Simulation summary

crystal & space group & case & theory & remark & result \\
\hline
NbW2Fe9 & R-3m & - & DFT-r2SCAN & - & electric field gradient V$_{zz}$ at Nb 8.09 ×10²¹ V/m²; EFG asymmetry parameter η at the Nb site 0.00; Nb quadrupolar coupling magnitude 62.6 MHz; highest nuclear quadrupole resonance frequency of niobium 10.4 MHz; electric field gradient V$_{zz}$ at W 11.5 ×10²¹ V/m²; EFG asymmetry parameter η at the W site 0.00 \\
TmCuGe & P6$_3$/mmc & holes & r2SCAN + spin-orbit coupling & The undoped crystal's own electrons and holes change the coefficient by 10 μV/K or more up to 10²¹ per cm³ at 300 K, up to 10²¹ at 600 K and up to 10²¹ at 900 K, and the second set's often at heavier doping and lower temperature too. Those values, of which some even have their sign reversed, hang on the overlap, and on giving electrons and holes the same relaxation time. r2SCAN can close a real gap. In the DFT code and without spin-orbit coupling, HSE06 gives these bands no gap & thermopower S with 1e+18 carriers/cm³ at 900 K -32 μV K⁻¹; thermopower S with 1e+19 carriers/cm³ at 900 K -32 μV K⁻¹; thermopower S with 1e+20 carriers/cm³ at 900 K -31 μV K⁻¹; thermopower S with 1e+21 carriers/cm³ at 900 K -20 μV K⁻¹ \\
Ga4Al12SiAs15 & I-43m & - & DFT-r2SCAN & - & net magnetization 0.0 Bohr magnetons per atom \\
IrTaO$_4$ & Cmmm & - & DFT-r2SCAN & - & V/N 11 Å^3/atom \\
Bi$_3$In$_3$S$_8$ & R$\bar{3}$m & - & r2SCAN+rVV10 & - & ε″ (interband, 0.5 eV) 5.7; ε″ (interband, 0.75 eV) 4.0; ε″ (interband, 1 eV) 1.9; ε″ (interband, 1.25 eV) 3.3; ε″ (interband, 1.5 eV) 2.8; ε″ (interband, 2 eV) 4.1 \\
C$_{14}$H$_{18}$CuMo$_4$N$_{10}$O$_{13}$ & P$\bar{1}$ & - & r2SCAN+rVV10 shifted to the HSE06 gap & - & E$_{onset}$ (direct absorption, α = 1/μm) 3.95 eV; theoretical absorption onset energy minus bandgap 0.84 eV; E$_{onset}$ (direct absorption, α = 10/μm) 4.58 eV; α$_{direct}$ at λ = 589 nm 0.00 per μm; ideal solar cell efficiency for a 0.5 μm thick absorber with direct absorption only 0.8 % \\
Fe$_2$Si & P$\bar{6}$2m & at 6 gigapascals & MACE-MPA-0 (machine-learned potential) & doubtful: it relaxed to a cell whose proportions differ from the given one's by over 8% & V/N 11 Å^3/atom \\
C$_{18}$H$_{16}$N$_2$O$_2$ & P$\bar{1}$ & - & r2SCAN+rVV10 & - & hole effective mass m$_h$* at 8° to the [10$\bar{1}$] axis 9.4 m₀; hole effective mass m$_h$* at 23° to the [1$\bar{1}$1] axis 37 m₀; hole effective mass m$_h$* at 17° to the [111] axis 50 m₀ \\
SiOCl$_2$ & P$\bar{1}$ & - & r2SCAN+rVV10 shifted to the HSE06 gap & - & n(0) 1.60; electronic part of the relative permittivity (ε$_{el}$) 2.56; optical constant n at 589 nm 1.61; optical anisotropy Δn in the long-wavelength limit 0.093; Δn(589 nm) 0.099; Abbe coefficient 59 \\
Ag3PTe4 & Pmn21 & - & r2SCAN + spin-orbit coupling & The undoped crystal's own electrons and holes change the coefficient by 10 μV/K or more up to 10¹⁸ per cm³ at 300 K, up to 10¹⁹ at 600 K and up to 10²⁰ at 900 K, and the second set's often at heavier doping and lower temperature too. Those values hang on the gap, and on giving electrons and holes the same relaxation time. r2SCAN usually makes a gap too narrow. HSE06 gives these bands a gap of 0.52 eV & Seebeck coefficient S$_a$ of the undoped material at 900 K 20 μV K⁻¹; S$_b$ (undoped, 600 K) -28 μV K⁻¹; S$_b$ (undoped, 900 K) 35 μV K⁻¹ \\
K2TlSbCl6 & R3 & - & r2SCAN+rVV10 & - & energy above the ground-state hull 48 meV atom⁻¹; E$_{coh}$ per atom 3.07 eV per atom; crystallographic density D$_x$ 3.16 g cm⁻³; formation energy with SOC -1.562 eV per atom \\
BaMg$_3$TiN$_4$ & Cm & potassium substituting for barium, in the growth regime where the defect forms most readily & r2SCAN with HSE06 band edges & further charges may be stable & formation energy E$_f$ of the defect with charge 0 for a Fermi level at the top of the valence band 1.82 eV; formation energy E$_f$ of the defect with charge -1 for a Fermi level at the top of the valence band 2.41 eV \\
Y$_2$Zn$_4$Al$_3$ & Cmce & - & DFT-r2SCAN & - & L* (CIELAB colour) 82; a* value 1; CIELAB yellow-blue coordinate b* 2; CIELAB chroma 3 \\
baddeleyite-type NbON & P21/c & at 300 K & DFT-r2SCAN & - & lattice thermal conductivity along the a axis 19 W/m-K; κ$_{ph}$ ∥ b 20 W/m-K; lattice part of the thermal conductivity along c 19 W/m-K \\
FeCuAl$_2$ & P4/mmm & - & DFT-r2SCAN & - & K$_0$ 136 GPa \\
(H3O)LiSO4 & Pna21 & - & DFT-r2SCAN & - & effective mass of electrons along the crystallographic b axis 0.58 m₀; a-axis electron effective mass 0.59 m₀; electron effective mass along the c axis 0.61 m₀ \\
CaV$_4$O$_{10}$ & Pmm2 & magnetic moments reversed on every other (100) plane & DFT-r2SCAN & - & electronic density of states near the Fermi level (within about 0.4 eV) 0.191 states/eV per atom; spin polarisation near the Fermi level 18.00 %; maximum site-projected spin moment 0.797 μ_B; energy relative to the ferromagnetically initialized configuration 3.09 meV per V atom \\
Sr$_3$BiP & P2$_1$/c & - & r2SCAN+rVV10 & - & energy above the ground-state hull 62 meV atom⁻¹; E$_{coh}$ per atom 3.54 eV per atom; crystallographic density D$_x$ 4.79 g cm⁻³; formation energy with SOC -1.150 eV per atom \\
Mg3MoN4 & Pmn21 & Nb on Mo's site & DFT-HSE06 & further charges may be stable & (3+/0) thermodynamic transition level above the valence band edge 0.50 eV; (3+/0) thermodynamic transition level below the conduction band edge 3.76 eV; (0/1-) thermodynamic transition level above the valence band edge 0.67 eV; (0/1-) thermodynamic transition level below the conduction band edge 3.58 eV \\
HfCrIr$_2$ & P4/mmm & - & r2SCAN + spin-orbit coupling & - & magnetic anisotropy constant K 4.37 MJ/m³; magnetocrystalline energy 1.7 meV per magnetic atom \\
V3Ta2Al & P4/mmm & - & DFT-HSE06 & - & V/N 15 Å^3/atom \\
Li$_2$MnScSe$_4$ & P2/m & - & DFT-HSE06 & - & theoretical bandgap E$_g$ for a single spin orientation 2.20 eV \\
PdSe$_2$Cl$_2$ & C2/m & - & r2SCAN+rVV10 & - & NN Pd–Cl separation 2.32 angstrom; minimum Se–Se interatomic distance 2.35 angstrom \\
MgZrNi2 & P4/mmm & P4/mmm order with 67% unlike pairs & DFT-PBEsol & doubtful & total energy with respect to the Fm$\bar{3}$m-ordered phase 68.73 meV atom⁻¹ \\